Computed values

Task: estimate the HSE06+D3 result for Zn(NH3)2I2 (Fmm2).
Answer: cell volume 679.4 Å³ and number of atoms in the cell 44

Task: estimate the r2SCAN result for gahnite (ZnAl2O4).
Answer: cell volume 527.5 Å³ and number of formula units Z 8

Q: What does PBE give for terbium tungsten boride (Tb3W2B10) (P6/mmm)?
A: The cell volume (Z = 1) is 157.8 Å³.

Task: estimate the r2SCAN result for zirconium gallium nitride (Zr2GaN) (P63/mmc).
Answer: cell volume (Z = 2) 128.9 Å³

Task: estimate the PBE result for HfZr2GeO8 (Imm2).
Answer: cell volume 291.6 Å³ and number of formula units Z 2

Q: What does PBE give for lanthanum nickel silicide (LaNi4Si) (Cmmm)?
A: The cell volume is 174.0 Å³, the number of formula units Z is 2 and the volume per atom is 14.50 Å³.

Task: estimate the r2SCAN result for the Sc-Ir-Rh-Ga compound Sc3IrRhGa (I4/mmm).
Answer: cell volume 416.5 Å³, number of formula units Z 4 and volume per atom 17.35 Å³

Task: estimate the r2SCAN+U result for CuMn2F6 (P1).
Answer: cell volume 229.3 Å³ and number of atoms in the cell 18